Simulation summary

At the DFT-r2SCAN level, ZnNiTi2 in P4mm, #99 shows an electronic DOS at the Fermi energy of 0.65 per eV per atom. At the r²SCAN with HSE06 band edges level, H(i) in CdSbS2Cl in Pnma, #62 (in the growth that favours it most) shows a formation energy (E_F = E_g/2) of 1.37 eV. At the DFT-PBEsol level, MoCaSe4 in I41/a, #88 shows a single-crystal elastic constant C44 of 5.24 GPa, a Poisson's ratio ν_H in the Hill approximation of 0.402, an isotropic aggregate V_P of 3.194 km/s, a v_t (polycrystal) of 1.295 km/s and a Debye temperature (elastic) of 146.3 K. According to DFT-r2SCAN, UCeRb2O6 in Fm-3m, #225 has a formation energy of -3.1 eV per atom. According to r²SCAN+SOC, valence-band holes in MgAg2SiSe3S in Cm, #8 has a S (300 K, doping 1e+18 cm⁻³) of 575 μV K⁻¹, a S (300 K, doping 1e+19 cm⁻³) of 379 μV K⁻¹, a S (300 K, doping 1e+20 cm⁻³) of 200 μV K⁻¹ and a S (300 K, doping 1e+21 cm⁻³) of 69 μV K⁻¹. According to r²SCAN+U, Ag2CrO6P in C2/m, #12 has an E above hull of 61 meV/atom and a calculated density of 5.37 g/cm^3. At the r²SCAN+rVV10 level, Sn2SiS4 in P21/c, #14 shows a mean atomic volume of 25 A^3/atom. At the DFT-HSE06 level, Sr2Sn(Se4)(OH)6·6H2O in P-1, #2 shows a calculated energy gap of 1.5 eV. According to DFT-r2SCAN, NbTi2HfC4 in P2/m, #10 has a V_zz at the Hf nucleus of 2.25 ×10²¹ V/m², an electric field gradient asymmetry η at the hafnium nucleus of 0.40, an abs(C_Q) for Hf of 184 MHz, a highest Hf NQR frequency of 38.7 MHz, a V_zz at the Nb nucleus of -1.76 ×10²¹ V/m² and an electric field gradient asymmetry η at the niobium nucleus of 0.46. According to DFT-HSE06, Sm3OsO7 in Cmcm (remark: 4f levels left out) has a calculated E_g (direct) of 2.54 eV. At the DFT-r2SCAN level, Ga2Se2S in Cc, #9 shows a static ε_r of 10. At the r²SCAN+U level, Au2NiF8 in P21/c, #14 (at 300 K) shows a median heat-carrier MFP of 16 nm, a v_median of heat-carrying phonons of 1.5 km/s and a thermal-conductivity-weighted median phonon lifetime of 9.5 ps. According to r²SCAN+rVV10, CuLaTe2 in Pnma, #62 has a mean atomic volume of 31 A^3/atom. According to DFT-r2SCAN, Al2Ni3La in P6/mmm, #191 has a V_zz at the La nucleus of 4.25 ×10²¹ V/m², an electric field gradient asymmetry η at the lanthanum nucleus of 0.00, an abs(C_Q) for La of 21.2 MHz, a highest La NQR frequency of 4.54 MHz, a V_zz at the Al nucleus of -2.30 ×10²¹ V/m² and an electric field gradient asymmetry η at the aluminum nucleus of 0.00. At the DFT-r2SCAN level, Sc5Se5S2 in C2/m, #12 shows an intraband plasma frequency of 1.89 eV, an rms electron group velocity at E_F of 3.92 ×10⁵ m/s, a ρλ of 58.0 ×10⁻¹⁶ Ω m², a lowest free-carrier plasma energy of 0.95 eV, a max. plasma freq. of 2.80 eV and a ρλ along the most favorable axis of 27.6 ×10⁻¹⁶ Ω m². According to DFT-r2SCAN, BiMn3O8 in P4332 has an average on-site plus induced spin moment μ_s per Mn of 2.66 μB.